Q: What does r2SCAN+rVV10 give for orthorhombic SnAg₂TeS₂ [Imm2, No. 44] (remark: without LO-TO splitting)?
A: The top zone-centre optical mode is 351 cm⁻¹.

Q: What does DFT (PBEsol) give for cubic W₂TaTi [F4̄3m, No. 216] (remark: without LO-TO splitting)?
A: The top zone-centre optical mode is 266 cm⁻¹.

Q: What does DFT (PBEsol) give for Mg2LaPt2 [I4/mmm] (remark: without LO-TO splitting)?
A: The top zone-centre optical mode is 331 cm⁻¹.

Q: What does DFT (PBEsol) give for monoclinic Cu₃Ti₂ [C2/m, No. 12] (remark: without LO-TO splitting)?
A: The top zone-centre optical mode is 298 cm⁻¹.

Task: estimate the PBEsol+D3(BJ) result for RbLi2As [R-3m] (remark: without LO-TO splitting).
Answer: top zone-centre optical mode 451 cm⁻¹

Q: What does r2SCAN meta-GGA give for Zr2N2Se [P63/mmc] (at 12 GPa) (remark: without LO-TO splitting)?
A: The top zone-centre optical mode is 672 cm⁻¹.

Task: estimate the r2SCAN meta-GGA result for tetragonal AlGa₂As₃ [I4̄m2, No. 119] ((001)-plane biaxial strain: -1%) (remark: without LO-TO splitting).
Answer: top zone-centre optical mode 387 cm⁻¹

Q: What does r2SCAN meta-GGA give for Al5AsSb4 [Imm2] (remark: without LO-TO splitting)?
A: The top zone-centre optical mode is 341 cm⁻¹.